Q: What does r2SCAN+rVV10 give for Sr5Bi3Br (P63/mcm)?
A: The avg. Bader vol. (Sr) is 21.7 Å3, the avg. Bader vol. (Bi) is 56.8 Å3 and the avg. Bader vol. (Br) is 33.3 Å3.